Calculated properties

| formula | space group | functional | sizes of spin moments (with spin-orbit coupling, V) [μB] |
|---|---|---|---|
| monoclinic VSbF5 | C2/c | r²SCAN+U | 2.24 |